Computed values

| Compound | Space group | Theory | Mean linear thermal expansion coefficient at 300 K [10⁻⁶/K] | Mean Grüneisen parameter at 300 K | Heat capacity at constant pressure at 300 K [J/(mol K)] | Entropy at 298.15 K [J/(mol K)] |
|---|---|---|---|---|---|---|
| rock-salt ScAs | Fm-3m | DFT-PBEsol | 10.36 | 1.486 | 47.22 | 59.34 |